Calculated properties

r2SCAN gives Ca3MnNb3N8 in No. 166 a shear modulus of 130 GPa, a Young's modulus of 315 GPa, a Poisson ratio of 0.21, a density of 5.06 g/cm³, a hydrostatic bulk modulus of 182 GPa and a universal anisotropy index of 0.24.

LDA predicts that ZrRuGa in No. 74 (remark: doubtful: it includes the strain energy of another functional's geometry) has an energy of formation of -0.53 eV per atom.

derived from AMSET without the carriers' screening of phonons (r2SCAN's bands fitted to HSE06's, with spin-orbit coupling), and from the phonons' Boltzmann equation (r2SCAN) predicts that AgCd2AlS4 in Pmn21 (temperature: 300) has a peak figure of merit with electrons at 600 K for the lattice scaled from 300 K of 0.202.

r2SCAN+rVV10 gives NaSrAg2Te4 in No. 107 an absorption of a small sphere in water (400 to 700 nm) of 22 μm²/μm³ and an absorption of a small sphere in water (700 to 1350 nm) of 7.6 μm²/μm³.

r2SCAN predicts that Li4Ba3P4 in No. 71 has a hole mass (along a) of 0.31 m_e, a hole mass (along b) of 0.42 m_e and a hole mass (along c) of 8.4 m_e.

SOGGA predicts that MoMn3Te4 in No. 215 (remark: doubtful) has a volume of 24.0 Å³ per atom.

r2SCAN gives TaNbSi2P2 in No. 99 an elastic constant (C11) of 335 GPa, an elastic constant (C12) of 94.9 GPa, an elastic constant (C13) of 86.4 GPa, an elastic constant (C33) of 420 GPa, an elastic constant (C44) of 66.5 GPa and an elastic constant (C66) of 157 GPa.

r2SCAN gives NiSn in No. 191 a mean Bader charge (Ni) of -0.32 e and a mean Bader charge (Sn) of 0.32 e.

r2SCAN gives CsMgAlF6 in No. 74 an electron density of states mass of 0.49 m_e, an effective density of conduction states at 300 K of 8.5e+18 per cm³, a distance to the next conduction band of 1.57 eV, a hole mass of 12 m_e, a hole density of states mass of 15 m_e and an effective density of valence states at 300 K of 1.5e+21 per cm³.

r2SCAN gives BaReF8 in No. 129 an electrons per atom (filled shells, Ba 5p) of 6.0, a band centre from the valence band top (filled shells, Ba 5p) of -10.87 eV, an electrons per atom (filled shells, Re 5d) of 3.6, a band centre from the valence band top (filled shells, Re 5d) of -6.17 eV, an electrons per atom (filled shells, F 2p) of 5.5 and a band centre from the valence band top (filled shells, F 2p) of -4.11 eV.

HSE06 gives NaCrSi2O6 in C2/c a computed least direct gap of 4.98 eV.

r2SCAN predicts that RuRh2Pd in No. 123 has a resistivity at 300 K of 9.6 μΩ cm.

HSE06 + SOC predicts that tungsten sulfoselenide in No. 187 has a undoped Seebeck coefficient (a, 600 K) of -226 μV/K and a undoped Seebeck coefficient (a, 900 K) of -179 μV/K.

r2SCAN gives Zr6Cu7Zn16 in No. 225 a mean Bader charge (Zr) of 1.29 e, a mean Bader charge (Cu) of -0.53 e and a mean Bader charge (Zn) of -0.25 e.

r2SCAN+rVV10 predicts that Ge2P2S6 in No. 7 (at 300 K) has a lattice thermal conductivity (a) of 1.6 W/(m K), a lattice thermal conductivity (b) of 0.84 W/(m K) and a lattice thermal conductivity (c) of 1.5 W/(m K).

r2SCAN predicts that Ca2AgZn7 in P-4m2 has a unscreened plasma energy of free electrons of 6.42 eV, a least unscreened plasma energy over polarisations of 5.64 eV, a lowest plasmon of 10.77 eV, a plasmonic quality −ε1/ε2 at 633 nm of 2.2, a sunlight absorbed by an opaque piece of 20 % and a daylight through a 10 nm film of 37 %.

r2SCAN gives molybdenum phosphide in No. 187 a mean linear thermal expansion (1000 K) of 6.7 ppm/K and a mean linear thermal expansion (1300 K) of 6.8 ppm/K.

r2SCAN gives ScRh4Sn6 in No. 121 a mean Bader charge (Sc) of 1.60 e, a mean Bader charge (Rh) of -0.96 e and a mean Bader charge (Sn) of 0.38 e.

HSE06 predicts that a neutral Mg vacancy in CsRbMg2Sb2 in P4mm (24-atom cell) (remark: doubtful: the moment doesn't fit the electron count, so bands are partly filled on this k-mesh) has a computed widest gap near the Fermi level of 0.874 eV, a computed gap between filled and empty levels of 0.000 eV, a net spin moment of the cell of 1.5 μB and a largest spin moment on one atom of 0.248 μB.

r2SCAN+rVV10 predicts that cubic magnesium oxide (100) covered by hexagonal cadmium (0001) (remark: this method failed a lab check: work of separation) has a work of separation of 0.509 J/m².

r2SCAN predicts that SrAs2O6 in No. 162 has a mean electron mass of 0.48 electron masses.

r2SCAN shifted to the HSE06 gap gives NaCuTe in No. 129 a computed onset above band gap of 0.07 eV, an onset of direct absorption at 10 per μm of 2.58 eV, a direct absorption at 589 nm of 2.5 per μm and an efficiency of an ideal solar cell 0.5 μm thick by direct absorption of 25.5 %.

r2SCAN gives BaRhF6 in R-3 a nearest neighbours (Rh–F) of 1.92 Å and a nearest neighbours (Ba–F) of 2.80 Å.

HSE06 predicts that CaGe4O9 in No. 5 has a lattice thermal conductivity in its best direction at 300 K by the Boltzmann equation in HSE06 of 7.75 W/(m K).